| formula | space group | method | result |
|---|---|---|---|
| C16H16CdN6O8 | P-1 | r2SCAN+rVV10 | 2p orbital population per N atom (occupied states) 2.9; occupied N 2p band center relative to the valence band maximum -5.40 eV; 1s orbital population per H atom (occupied states) 0.7; occupied H 1s band center relative to the valence band maximum -5.55 eV |
| TiAlLa3Se7 | No. 173 | r2SCAN+rVV10 | 4p orbital population per Se atom (occupied states) 4.6; occupied Se 4p band center relative to the valence band maximum -3.41 eV |
| La5Y3As8 | R-3m | r2SCAN+rVV10 | 5d orbital population per La atom (occupied states) 1.9; 4f orbital population per La atom (occupied states) 0.2; La 4f-band center vs. EF (occupied states) -1.31 eV; 4d orbital population per Y atom (occupied states) 1.8; 4s orbital population per As atom (occupied states) 1.5; As 4s-band center vs. EF (occupied states) -9.80 eV |
| SnIn3Tl3I8 | No. 166 | r2SCAN+rVV10 | 5s orbital population per Sn atom (occupied states) 2.0; occupied Sn 5s band center relative to the valence band maximum -5.93 eV; 5p orbital population per Sn atom (occupied states) 1.6; 5p orbital population per I atom (occupied states) 5.2; occupied I 5p band center relative to the valence band maximum -2.43 eV |
| C24H10Cr2F4O10P2 | P-1 | r2SCAN+rVV10 | 3d orbital population per Cr atom (occupied states) 5.5; occupied Cr 3d band center relative to the valence band maximum -1.61 eV; 1s orbital population per H atom (occupied states) 0.7; occupied H 1s band center relative to the valence band maximum -5.51 eV; 2p orbital population per C atom (occupied states) 2.5; occupied C 2p band center relative to the valence band maximum -4.99 eV |
| scandium oxyfluoride (ScOF) | No. 70 | r2SCAN meta-GGA | 3d orbital population per Sc atom (occupied states) 1.1; occupied Sc 3d band center relative to the valence band maximum -2.45 eV; 2p orbital population per O atom (occupied states) 5.0; occupied O 2p band center relative to the valence band maximum -1.34 eV; 2p orbital population per F atom (occupied states) 5.6; occupied F 2p band center relative to the valence band maximum -3.21 eV |
| BeY2O4 | No. 62 | r2SCAN meta-GGA | 4d orbital population per Y atom (occupied states) 1.2; occupied Y 4d band center relative to the valence band maximum -2.19 eV; 2p orbital population per O atom (occupied states) 5.0; occupied O 2p band center relative to the valence band maximum -1.69 eV |
| Ga3PdMg | No. 14 | r2SCAN meta-GGA | 4d orbital population per Pd atom (occupied states) 9.3; Pd 4d-band center vs. EF (occupied states) -3.92 eV; 4s orbital population per Ga atom (occupied states) 1.2; Ga 4s-band center vs. EF (occupied states) -6.37 eV; 4p orbital population per Ga atom (occupied states) 2.3; Ga 4p-band center vs. EF (occupied states) -3.79 eV |
| CaScAl | P63/mmc | r2SCAN meta-GGA | 3d orbital population per Sc atom (occupied states) 1.8; Sc 3d-band center vs. EF (occupied states) -1.05 eV; 3p orbital population per Al atom (occupied states) 3.2; Al 3p-band center vs. EF (occupied states) -1.35 eV |
| SnAl5Sr4Ba | No. 187 | r2SCAN meta-GGA | 5p orbital population per Sn atom (occupied states) 4.1; Sn 5p-band center vs. EF (occupied states) -1.07 eV |
| Sc3PdZn2 | P-3m1 | r2SCAN meta-GGA | 3d orbital population per Sc atom (occupied states) 2.0; Sc 3d-band center vs. EF (occupied states) -1.85 eV; 4d orbital population per Pd atom (occupied states) 9.3; Pd 4d-band center vs. EF (occupied states) -3.63 eV; 3d orbital population per Zn atom (occupied states) 9.9; Zn 3d-band center vs. EF (occupied states) -7.35 eV |
| Zn2Sr3Si3 | No. 63 | r2SCAN meta-GGA | 3d orbital population per Zn atom (occupied states) 10; Zn 3d-band center vs. EF (occupied states) -7.88 eV; 3p orbital population per Si atom (occupied states) 3.9; Si 3p-band center vs. EF (occupied states) -2.43 eV |
| SnAl2Zn2 | No. 139 | r2SCAN meta-GGA | 3d orbital population per Zn atom (occupied states) 9.9; Zn 3d-band center vs. EF (occupied states) -7.92 eV; 3p orbital population per Al atom (occupied states) 2.5; Al 3p-band center vs. EF (occupied states) -4.07 eV; 5s orbital population per Sn atom (occupied states) 1.8; Sn 5s-band center vs. EF (occupied states) -6.53 eV |
| CaSbTe2 | No. 123 | r2SCAN+rVV10 | 5s orbital population per Sb atom (occupied states) 1.9; Sb 5s-band center vs. EF (occupied states) -9.19 eV; 5p orbital population per Sb atom (occupied states) 3.0; Sb 5p-band center vs. EF (occupied states) -3.27 eV; 5s orbital population per Te atom (occupied states) 1.9; Te 5s-band center vs. EF (occupied states) -11.75 eV |
| AlAgScLa | No. 216 | r2SCAN meta-GGA | 4d orbital population per Ag atom (occupied states) 9.7; Ag 4d-band center vs. EF (occupied states) -5.04 eV; 3p orbital population per Al atom (occupied states) 2.5; Al 3p-band center vs. EF (occupied states) -1.50 eV |
| Zn14AgSc | No. 38 | r2SCAN meta-GGA | 3d orbital population per Sc atom (occupied states) 2.5; Sc 3d-band center vs. EF (occupied states) -1.67 eV; 4d orbital population per Ag atom (occupied states) 9.8; Ag 4d-band center vs. EF (occupied states) -5.48 eV; 3d orbital population per Zn atom (occupied states) 10; Zn 3d-band center vs. EF (occupied states) -7.77 eV |
| CaIrGaSn | Amm2 | r2SCAN meta-GGA | 5d orbital population per Ir atom (occupied states) 8.3; Ir 5d-band center vs. EF (occupied states) -2.60 eV; 4s orbital population per Ga atom (occupied states) 1.3; Ga 4s-band center vs. EF (occupied states) -6.46 eV; 4p orbital population per Ga atom (occupied states) 2.3; Ga 4p-band center vs. EF (occupied states) -3.09 eV |
| Ir2Cr | No. 62 | r2SCAN meta-GGA | 3d orbital population per Cr atom (occupied states) 5.0; Cr 3d-band center vs. EF (occupied states) -2.25 eV; 5d orbital population per Ir atom (occupied states) 7.8; Ir 5d-band center vs. EF (occupied states) -3.82 eV |
| Sc8Ga2Si | C2/m | r2SCAN meta-GGA | 3d orbital population per Sc atom (occupied states) 1.9; Sc 3d-band center vs. EF (occupied states) -1.25 eV; 4s orbital population per Ga atom (occupied states) 1.3; Ga 4s-band center vs. EF (occupied states) -6.58 eV; 4p orbital population per Ga atom (occupied states) 2.9; Ga 4p-band center vs. EF (occupied states) -2.00 eV |
| rubidium hexachloroplatinate (Rb2PtCl6) | No. 225 | r2SCAN+rVV10 | 4p orbital population per Rb atom (occupied states) 6.0; occupied Rb 4p band center relative to the valence band maximum -8.49 eV; 5d orbital population per Pt atom (occupied states) 8.0; occupied Pt 5d band center relative to the valence band maximum -3.23 eV; 3p orbital population per Cl atom (occupied states) 5.4; occupied Cl 3p band center relative to the valence band maximum -1.65 eV |
| CuPO3 | No. 148 | r2SCAN meta-GGA | 3d orbital population per Cu atom (occupied states) 9.7; occupied Cu 3d band center relative to the valence band maximum -1.05 eV; 3p orbital population per P atom (occupied states) 0.9; occupied P 3p band center relative to the valence band maximum -7.80 eV; 2p orbital population per O atom (occupied states) 4.8; occupied O 2p band center relative to the valence band maximum -5.80 eV |
| ZnIr4La2Ge3 | No. 115 | r2SCAN meta-GGA | 3d orbital population per Zn atom (occupied states) 9.9; Zn 3d-band center vs. EF (occupied states) -7.44 eV; 4s orbital population per Ge atom (occupied states) 1.4; Ge 4s-band center vs. EF (occupied states) -9.50 eV; 4p orbital population per Ge atom (occupied states) 2.8; Ge 4p-band center vs. EF (occupied states) -4.01 eV |
| PdPrSb2 | No. 129 | r2SCAN+rVV10 | 5p orbital population per Sb atom (occupied states) 3.4; Sb 5p-band center vs. EF (occupied states) -2.92 eV |
| IrRu5Hf6 | No. 71 | r2SCAN meta-GGA | 5d orbital population per Hf atom (occupied states) 2.9; Hf 5d-band center vs. EF (occupied states) -3.45 eV; 4d orbital population per Ru atom (occupied states) 7.4; Ru 4d-band center vs. EF (occupied states) -3.16 eV; 5d orbital population per Ir atom (occupied states) 7.9; Ir 5d-band center vs. EF (occupied states) -4.02 eV |